First-principles data

[SOGGA] cubic Sc3Zr (Pm-3m): unit cell volume (Z = 1) = 91.50 Å³
[MS2] B2 AlPd (Pm-3m): volume of the conventional unit cell (2 atoms) = 28.40 Å³
[DFT-PBEsol] monoclinic CdMg3Te6Zn2 (Cm): unit cell volume (Z = 2) = 760.1 Å³
[DFT-r2SCAN] tetragonal FrK2NbO4 (I-42m): cell volume = 351.5 Å³, number of formula units Z = 2
[r²SCAN+rVV10] orthorhombic Te3Th (Cmcm): volume of the conventional unit cell (Z = 4) = 583.5 Å³, volume per atom = 36.47 Å³
[DFT-HSE06] triclinic CoF6Tl (P-1): cell volume = 117.8 Å³, number of formula units Z = 1
[r²SCAN+rVV10] trigonal CI2Y2 (P-3m1): unit cell volume = 134.9 Å³, number of formula units Z = 1
[DFT-PBEsol] tetragonal BaInP (I41md): unit-cell volume (12 atoms) = 349.6 Å³
[r²SCANh] orthorhombic CdCu2Se4Si (Pmn21): unit-cell volume = 358.1 Å³, number of atoms in the cell = 16, volume per atom = 22.38 Å³
[PET-OMat-S (machine-learned potential)] orthorhombic InScTi (Cmcm): cell volume V (12 atoms) = 253.2 Å³, volume per atom = 21.10 Å³
[DFT-PBE] orthorhombic NiGe (Pnma): cell volume = 109.9 Å³, number of atoms in the cell = 8
[DFT-r2SCAN] NaCl2 (C2/m): cell volume V (Z = 4) = 302.3 Å³, volume per atom = 25.19 Å³
[DFT-r2SCAN] orthorhombic BaTl2 (Imma): conventional cell volume = 411.9 Å³, number of formula units Z = 4, volume per atom = 34.33 Å³
[DFT-PBEsol] orthorhombic BaO2Sn (Pmmn): unit cell volume (Z = 2) = 187.1 Å³, volume per atom = 23.38 Å³
[DFT-r2SCAN] cubic CPr3Sn (Pm-3m): cell volume V (5 atoms) = 137.0 Å³
[DFT-r2SCAN] trigonal BaIr2O6 (P-31m): volume of the unit cell = 135.9 Å³, number of atoms in the cell = 9, volume per atom = 15.10 Å³
[SCAN+rVV10] orthorhombic AuPb2Pt (Pmma): unit cell volume (Z = 2) = 181.5 Å³
[PBE+D3(BJ)] trigonal SSe2TeV2 (P3m1): cell volume V = 118.0 Å³, number of formula units Z = 1
[DFT-PBEsol] Ag3Sb (Pmm2): unit cell volume = 75.46 Å³, number of atoms in the cell = 4, volume per atom = 18.87 Å³
[DFT-r2SCAN] tetragonal Nb2Ta5 (I4/mmm): conventional cell volume = 252.8 Å³, number of atoms in the cell = 14
[Stillinger-Weber (force field)] orthorhombic Hg4SSeTe2 (Ama2): unit cell volume = 957.9 Å³, number of formula units Z = 4
[PET-OMat-S (machine-learned potential)] rock-salt MgS: conventional cell volume = 142.7 Å³, number of atoms in the cell = 8, volume per atom = 17.84 Å³
[DFT-HSE06] monoclinic FeMn5Pd6 (C2/m) (remark: not the ground state): conventional cell volume (24 atoms) = 375.2 Å³, volume per atom = 15.63 Å³
[MACE-MPA-0+D3(BJ) (machine-learned potential)] monoclinic NdS6Y3 (P21/m): cell volume = 462.5 Å³, number of formula units Z = 2